DFT results

* Na₂Cu₂CrTe₄ [#12]: DFT (r2SCAN) unit cell volume 442.8 Å³, number of formula units Z 2
* Ba3WO6 [R-3]: PET-MAD-S 1.6+D3(BJ) (machine-learned potential) cell volume V (hexagonal axes) 1094 Å³, number of formula units Z 6
* CuSb₂Xe₂F₁₆ [#14]: r²SCAN+U+rVV10 conventional cell volume (Z = 2) 697.6 Å³, volume per atom 16.61 Å³
* Mo2PtCo [Pmm2]: PET-OMat-S (machine-learned potential) cell volume (4 atoms) 56.97 Å³
* Sc₄TeSe₃ [#47]: DFT (r2SCAN) unit cell volume 173.6 Å³, number of formula units Z 1, volume per atom 21.70 Å³
* W₄Ta₃Mo₉ [#221]: PET-OMAD-S (machine-learned potential) conventional cell volume 252.3 Å³, number of atoms in the cell 16
* VCo₅Pt₂ [#59]: DFT (r2SCAN) volume of the unit cell (Z = 2) 195.5 Å³
* NpF₅ [#87]: DFT (r2SCAN) unit cell volume 191.3 Å³, number of atoms in the cell 12, volume per atom 15.94 Å³
* beta-TeO2 [Pbca]: r²SCAN+rVV10 cell volume 371.0 Å³, number of formula units Z 8
* NbVO₄ [#22]: SevenNet-l3i5 (machine-learned potential) conventional cell volume (Z = 4) 309.6 Å³
* Cs2Hf4Sb4ON [P4/mmm]: DFT (r2SCAN) unit cell volume 341.9 Å³, number of formula units Z 1
* ZnN [#216]: DFT-LDA conventional cell volume (8 atoms) 87.78 Å³, volume per atom 10.97 Å³
* FeCoNi [P3m1]: DFT (PBEsol) volume of the conventional unit cell 31.83 Å³, number of atoms in the cell 3
* MgLaPd2Ge [I-4m2]: MS2 cell volume (10 atoms) 200.7 Å³
* WFeBi₂ [#156]: r²SCAN+rVV10 cell volume V 1975 Å³, number of formula units Z 20
* ordered Ge₀.₂₅Si₀.₇₅ [#115]: DFT (r2SCAN) unit-cell volume (4 atoms) 82.73 Å³, volume per atom 20.68 Å³
* Ge-I: optB88-vdW unit cell volume (8 atoms) 195.2 Å³
* LaThSb₂Te₂ [#129]: r²SCAN+rVV10 volume of the conventional unit cell (Z = 2) 366.0 Å³, volume per atom 30.50 Å³
* Rb₂Cr₃O₆ [#162]: PBE+U volume of the conventional unit cell (11 atoms) 155.4 Å³
* ordered Hf₁.₅Ti₁.₅Ni₂Zn [#139]: DFT (r2SCAN) unit cell volume (24 atoms) 364.9 Å³
* Hf4NbVGe4 [P4/m]: DFT (r2SCAN) cell volume V 176.1 Å³, number of atoms in the cell 10
* V₂Be₃Si [#166]: DFT (r2SCAN) unit cell volume (hexagonal axes, Z = 3) 182.7 Å³, volume per atom 10.15 Å³
* C₁₁H₁₁ClN₂O₆S [#2]: r²SCAN+rVV10 unit-cell volume 620.2 Å³, number of atoms in the cell 64
* HgAlSiSb₃ [#156]: r²SCAN+rVV10 unit cell volume (78 atoms) 2158 Å³